Compound & Symmetry & System & Method & Remark & Result \\
\hline
kagome iron monostannide & P6/mmm, #191 & - & r²SCAN & - & crystallographic density D$_{x}$ 7.89 g cm⁻³; E$_{compound}$ − E$_{competing}$ phases 69 meV per atom; atomization energy per atom 3.89 eV/atom; DOS(E$_{F}$) 0.45 per eV per atom \\
TaRuB & Pmma & - & r²SCAN+rVV10 & - & crystallographic density D$_{x}$ 13.49 g cm⁻³; E$_{compound}$ − E$_{competing}$ phases 14 meV per atom; atomization energy per atom 7.79 eV/atom; DOS(E$_{F}$) 0.52 per eV per atom \\
glassy Si–Al–O–N (26.6 at.% Si, 14.3 at.% Al, 27.8 at.% O and 31.3 at.% N) & - & - & r²SCAN+rVV10 & a learned potential made the glass & mass density ρ$_{m}$ 2.87 g cm⁻³ \\
ordered Mg$_{0.8}$Cd$_{0.2}$O & I4/m, #87 & - & r²SCAN & - & crystallographic density D$_{x}$ 4.735 g cm⁻³; mean nearest-neighbor separation 2.067 Å; lattice parameter a 6.840 Å; c-axis length 4.342 Å; ⟨d$_{NN}$⟩ (Cd site, 6-fold coordination) 2.261 Å \\
Rb$_{3}$OI & Pm-3m, #221 & - & r²SCAN & - & crystallographic density D$_{x}$ 3.82 g cm⁻³; E$_{compound}$ − E$_{competing}$ phases 11 meV per atom; atomization energy per atom 2.63 eV/atom \\
TeSe$_{2}$ & C2, #5 & - & r²SCAN+rVV10 & - & crystallographic density D$_{x}$ 5.48 g cm⁻³; E$_{compound}$ − E$_{competing}$ phases -5 meV per atom; atomization energy per atom 2.65 eV/atom \\
In$_{2}$Pd$_{2}$Ba & I4/mmm, #139 & - & r²SCAN & - & crystallographic density D$_{x}$ 7.76 g cm⁻³ \\
AsTe$_{3}$ & P-1, #2 & - & r²SCAN+rVV10 & - & crystallographic density D$_{x}$ 5.44 g cm⁻³; E$_{compound}$ − E$_{competing}$ phases 66 meV per atom; atomization energy per atom 2.58 eV/atom \\
Sn$_{3}$InNi$_{4}$Sr$_{2}$ & P-4m2, #115 & - & r²SCAN & - & crystallographic density D$_{x}$ 7.05 g cm⁻³ \\
Sn$_{3}$Hf$_{5}$Ba & Pbcm, #57 & - & r²SCAN & - & crystallographic density D$_{x}$ 9.17 g cm⁻³; E$_{compound}$ − E$_{competing}$ phases 109 meV per atom; atomization energy per atom 5.19 eV/atom; DOS(E$_{F}$) 0.52 per eV per atom \\
BaCa5Sr2Ta4O18 & P-6 & - & r²SCAN & - & crystallographic density D$_{x}$ 5.616 g cm⁻³; mean nearest-neighbor separation 2.074 Å; lattice parameter a 5.730 Å; c-axis length 15.85 Å; average distance d$_{avg}$ from Ba to the 6 nearest atoms 2.803 Å; average distance d$_{avg}$ from Ca to the 6 nearest atoms 2.433 Å \\
SnAu$_{2}$S$_{4}$ & P-1, #2 & no spin & r²SCAN+rVV10 & - & crystallographic density D$_{x}$ 5.94 g cm⁻³; atomization energy per atom 3.50 eV/atom \\